Within DFT-LDA, BSc3N4 (Imm2) is found to have a volume of the unit cell of 188.1 Å³, a number of atoms in the cell of 16 and a volume per atom of 11.75 Å³. BaLaCl$_5$ (C2/c, monoclinic) was studied in PET-MAD-S 1.6 (machine-learned potential), where its volume of the unit cell equals 774.4 Å³ and its number of formula units Z equals 4.